Simulation summary

[an independent-particle absorption spectrum (r2SCAN, shifted to HSE06's gap)] LiLaGaNbN4 (P31): theoretical height of the onset of absorption above the band gap = 0.36 eV, birefringence at 589 nm = 0.009, refractive index at 589 nm = 2.60
[an independent-particle absorption spectrum (r2SCAN+rVV10, shifted to HSE06's gap)] K2MgTe2 (Ibam): theoretical height of the onset of absorption above the band gap = 0.18 eV, birefringence at 589 nm = 0.048, refractive index at 589 nm = 2.20
[an independent-particle absorption spectrum (r2SCAN, shifted to HSE06's gap)] rock-salt zinc sulphide, gap: HSE06, wavelength: 633, thickness: 500: theoretical height of the onset of absorption above the band gap = 2.72 eV, refractive index at 633 nm = 2.97, birefringence at 633 nm = 0.000 [expt.: ZnS (phase not stated): refractive index 2.356 (Ag-activated); ZnS (wurtzite, P63mc): size of the birefringence 0.004 (single crystal, at 1400 nm)]